First-principles data

[r²SCAN+rVV10] cubic BaF2(111)/monoclinic ScAl3N4(010) [wurtzite (11-20)]: ideal work of separation (W_sep) = 1.29 J/m^2, shortest nearest-neighbor distance across the interface = 1.80 Å, dipole potential step across the interface = -1.35 eV
[r²SCAN+rVV10] P3121 Se(10-10) on F-43m LiZnN(110): ideal work of separation (W_sep) = 0.77 J/m^2, shortest nearest-neighbor distance across the interface = 1.84 Å, dipole potential step across the interface = 0.20 eV
[r²SCAN+rVV10] I-42d CdSnAs2(110) on P-4m2 AlInAs2(100) [zincblende (110)]: ideal work of separation (W_sep) = 1.58 J/m^2, shortest nearest-neighbor distance across the interface = 2.43 Å, dipole potential step across the interface = -0.137 eV
[r²SCAN+rVV10] hexagonal AuSn(10-11)/cubic MgSe2(100) (remark: this method failed a lab check: work of separation): ideal work of separation (W_sep) = 0.69 J/m^2
[r²SCAN+rVV10] monoclinic ZrSe3(001)/orthorhombic CaMnO3(001): ideal work of separation (W_sep) = 0.433 J/m^2, shortest nearest-neighbor distance across the interface = 3.27 Å, dipole potential step across the interface = -0.285 eV
[r²SCAN+rVV10] TiN(001) on VSi2(11−21) (C40 structure): separation work = 2.01 J/m^2, interfacial work of adhesion (bounded above by 2γ of the metal) = 2.01 J/m^2, Young–Dupré contact angle = 83 degrees, interface spacing = 2.14 Å
[r²SCAN+rVV10] cubic ScAl3(111)/cubic MgRh2O4(111) (remark: this method failed a lab check: work of separation): ideal work of separation (W_sep) = 3.29 J/m^2
[r²SCAN+rVV10] C2/c Nb2O5(100) on R-3m Ba3As2O8(0001): ideal work of separation (W_sep) = 0.63 J/m^2, shortest nearest-neighbor distance across the interface = 2.11 Å, dipole potential step across the interface = 2.11 eV
[r²SCAN+rVV10] Nb(110) deposited on Sc2O3(110) (bixbyite structure) (remark: this method failed a lab check: a work of adhesion's change between two substrates): separation work = 1.71 J/m^2, interfacial work of adhesion (bounded above by 2γ of the metal) = 1.71 J/m^2, Young–Dupré contact angle = 108 degrees
[r²SCAN+rVV10] cubic Ge(110)/trigonal Se(10-10): ideal work of separation (W_sep) = 0.96 J/m^2, shortest nearest-neighbor distance across the interface = 2.37 Å, dipole potential step across the interface = -0.33 eV
[r²SCAN+rVV10] monoclinic Cu2GeS3(010)/zinc-blende ZnTe(110): ideal work of separation (W_sep) = 0.281 J/m^2, shortest nearest-neighbor distance across the interface = 2.39 Å, dipole potential step across the interface = 0.224 eV
[r²SCAN+rVV10] cubic CdSe(110)/monoclinic HfS3(001): ideal work of separation (W_sep) = 0.231 J/m^2, shortest nearest-neighbor distance across the interface = 3.51 Å, dipole potential step across the interface = 0.180 eV
[r²SCAN+rVV10] tetragonal Ga2AsP(100) [zincblende (110)]/cubic K2SiF6(110): ideal work of separation (W_sep) = 0.32 J/m^2, shortest nearest-neighbor distance across the interface = 2.17 Å, dipole potential step across the interface = 1.03 eV
[r²SCAN+rVV10] rock-salt CdO(100)/trigonal GeO2(01-11), lattice match 2: ideal work of separation (W_sep) = 1.79 J/m^2, shortest nearest-neighbor distance across the interface = 1.76 Å, dipole potential step across the interface = -1.78 eV
[r²SCAN+rVV10] orthorhombic SrSn(010)/cubic InSb(110) (remark: this method failed a lab check: work of separation): ideal work of separation (W_sep) = 0.70 J/m^2
[r²SCAN+rVV10] trigonal PtSe2(0001)/rhombohedral Sb2Te3(0001) (remark: this method failed a lab check: work of separation): ideal work of separation (W_sep) = 0.274 J/m^2
[r²SCAN+rVV10] P63/mmc Re(10-10) on C2/m In2Si2O7(110) (remark: this method failed a lab check: work of separation): ideal work of separation (W_sep) = 1.93 J/m^2
[r²SCAN+rVV10] stannite Ag2ZnSnS4(110)/defect chalcopyrite ZnAl2Te4(100): ideal work of separation (W_sep) = 0.21 J/m^2, shortest nearest-neighbor distance across the interface = 2.27 Å, dipole potential step across the interface = 0.42 eV
[r²SCAN+rVV10] cubic LiBr(100)/cubic NaBr(100): ideal work of separation (W_sep) = 0.192 J/m^2, shortest nearest-neighbor distance across the interface = 2.68 Å, dipole potential step across the interface = 0.335 eV
[r²SCAN+rVV10] P-3m1 MgBe2N2(0001) on Pn-3m Cu2O(111): ideal work of separation (W_sep) = 1.70 J/m^2, shortest nearest-neighbor distance across the interface = 1.59 Å, dipole potential step across the interface = -1.16 eV
[r²SCAN+rVV10] rutile IrO2(110)/tetragonal InGaSb2(001) [zincblende (100)] (remark: this method failed a lab check: work of separation): ideal work of separation (W_sep) = 1.95 J/m^2
[r²SCAN+rVV10] cubic Pd3Sn(100)/tetragonal MgF2(100) (remark: this method failed a lab check: work of separation): ideal work of separation (W_sep) = 0.44 J/m^2
[r²SCAN+rVV10] TiN(001) deposited on Ti-terminated Ti2SC(0001) (211 MAX structure): separation work = 3.00 J/m^2, interfacial work of adhesion (bounded above by 2γ of the metal) = 3.00 J/m^2, interface spacing = 2.13 Å
[r²SCAN+rVV10] P63/mmc MoSe2(0001) on R3m GeTe(11-20): ideal work of separation (W_sep) = 0.292 J/m^2, shortest nearest-neighbor distance across the interface = 3.53 Å, dipole potential step across the interface = 0.0465 eV